First-principles data

BiAlTeCl4 (I-4) by r²SCAN+rVV10 -> unit-cell volume 1709 Å³, number of formula units Z 8, volume per atom 30.52 Å³
KH4F5 (I41/a) by r2SCAN meta-GGA -> cell volume (Z = 4) 494.0 Å³
B5P3As2 (R3m) by DFT (PBEsol) -> cell volume (hexagonal axes, Z = 3) 371.5 Å³
HfNb5N6 (Cmmm) by r2SCAN meta-GGA -> volume of the unit cell 261.7 Å³, number of atoms in the cell 24
marcasite-type RuP2 (Pnnm) by r2SCAN meta-GGA -> conventional cell volume 87.48 Å³, number of atoms in the cell 6, volume per atom 14.58 Å³
Zr6RuO (P-1) by MACE-MPA-0 (machine-learned potential) -> cell volume V (Z = 1) 153.4 Å³
HfMnBi (P4/nmm) by r2SCAN meta-GGA -> volume of the unit cell (6 atoms) 139.8 Å³, volume per atom 23.30 Å³
Si3Ge (P-4m2) by MACE-MPA-0 (machine-learned potential) -> volume of the unit cell 84.27 Å³, number of formula units Z 1
CuAuAl2O4 (P-6m2) by r2SCAN meta-GGA -> volume of the conventional unit cell (8 atoms) 84.24 Å³, volume per atom 10.53 Å³
Ta4WC5 (R-3m) by r2SCAN meta-GGA -> unit cell volume (hexagonal axes, 30 atoms) 329.5 Å³, volume per atom 10.98 Å³
Cr5B3 (I4/mcm) by r²SCAN+D3 -> volume of the conventional unit cell 285.4 Å³, number of atoms in the cell 32
ZnHg7Se4Te4 (P3m1) by Stillinger-Weber (force field) -> cell volume V 481.1 Å³, number of atoms in the cell 16
GaAlN2 (Pm) by DFT (PBEsol) -> cell volume V 106.2 Å³, number of formula units Z 3
WInOI4 (C2/m) by DFT-LDA -> unit-cell volume (Z = 2) 388.4 Å³, volume per atom 27.74 Å³
NbOS (Cmmm) by AM05 -> cell volume 182.8 Å³, number of atoms in the cell 12, volume per atom 15.23 Å³
Al8P4As3Sb (P3m1) by MACE-MPA-0 (machine-learned potential) -> unit cell volume (16 atoms) 363.6 Å³
Sr2LaTe3 (P-3m1) by PET-MAD-S 1.6 (machine-learned potential) -> unit cell volume 217.7 Å³, number of formula units Z 1
Y3NbO7 (Cmcm) by SevenNet-0+D3(BJ) (machine-learned potential) -> cell volume V (44 atoms) 580.5 Å³, volume per atom 13.19 Å³
CoTcO4 (I41md) by r2SCAN meta-GGA -> unit cell volume 233.8 Å³, number of atoms in the cell 24
TiPtSi (P63mc) by PET-OMAD-S (machine-learned potential) -> volume of the conventional unit cell (Z = 2) 90.38 Å³
GeIr2O7 (P21/c) by r²SCAN+rVV10 -> unit cell volume (80 atoms) 846.4 Å³
Rb4In4As3P (P1) by r2SCAN meta-GGA -> volume of the unit cell (12 atoms) 394.0 Å³, volume per atom 32.83 Å³
NaKTe (P-62m) by MACE-MPA-0 (machine-learned potential) -> unit cell volume (9 atoms) 324.7 Å³, volume per atom 36.08 Å³
BaCd2Sb2 (P-3m1) by PBE+D3(BJ) -> volume of the unit cell 160.3 Å³, number of formula units Z 1
GaSnIO6 (P312) by r²SCAN+rVV10 -> cell volume V 119.7 Å³, number of atoms in the cell 9, volume per atom 13.30 Å³
Mn2Fe3NiAs2 (Amm2) by r2SCAN meta-GGA -> volume of the conventional unit cell 219.4 Å³, number of formula units Z 2, volume per atom 13.71 Å³
PtGeSi (Imm2) by PET-OMat-S (machine-learned potential) -> unit cell volume (Z = 2) 100.3 Å³
Ta3Al2C3Si2 (R3m) by SevenNet-0 (machine-learned potential) -> unit cell volume (hexagonal axes) 393.8 Å³, number of formula units Z 3
Sb2Se3 (Fdd2) by SevenNet-0 (machine-learned potential) (remark: doubtful: it relaxed to a cell whose proportions differ from the given one's by over 8%) -> volume of the conventional unit cell (40 atoms) 1258 Å³
PbGeS2 (P21/c) by HSE06+D3 -> unit cell volume 375.2 Å³, number of formula units Z 4
Mg4GeSiO8 (F-43m) by DFT (PBE) -> unit cell volume 568.8 Å³, number of atoms in the cell 56, volume per atom 10.16 Å³
Ta3Nb3C2As4 (P-3m1) by r2SCAN meta-GGA -> unit-cell volume 186.7 Å³, number of atoms in the cell 12, volume per atom 15.56 Å³